Calculated properties

At the r²SCAN+rVV10 level, C₁₈H₁₀N₂O₂S₂ (space group Cc) shows a volume per atom of 10 A^3/atom.

At the DFT (r2SCAN) level, Al₁₀Ag₂La (space group Fmmm) shows a volume per atom of 18 A^3/atom.

According to PET-OMAD-S (machine-learned potential), PbGeSi₄ (space group P3m1) has a volume per atom of 23 A^3/atom.

At the r²SCAN+U level, PuZnCa₂O₆ (space group P2₁/c) shows a volume per atom of 13 A^3/atom.

According to DFT (r2SCAN), NiRh₂ScB (space group P4/mmm) ((110) in-plane biaxial strain of +1.5%) has a volume per atom of 13 A^3/atom.

At the DFT (r2SCAN) level, GaZnZr (space group Pnma) shows a volume per atom of 17 A^3/atom.

According to r²SCAN+rVV10, Ca₂Ra₂P₂O (space group I4/mmm) has a volume per atom of 27 A^3/atom.

According to DFT (r2SCAN), In₂YKI₅Cl (space group P1) has a volume per atom of 44 A^3/atom.

According to r²SCAN-L, ordered Cd₀.₅Mg₀.₅S (space group Pmn2₁) (+1.2% strain applied along the [001] axis) has a volume per atom of 24 A^3/atom.

According to SevenNet-l3i5 (machine-learned potential), CaMn2P2 (space group P-3m1) (+1.5% uniaxial strain along [0001]) has a volume per atom of 17 A^3/atom.

At the r²SCAN+rVV10 level, InCaKCl₆ (space group P-31c) shows a volume per atom of 29 A^3/atom.

At the DFT-PBEsol level, Hg₆SSe₂Te₃ (space group Pmm2) shows a volume per atom of 31 A^3/atom.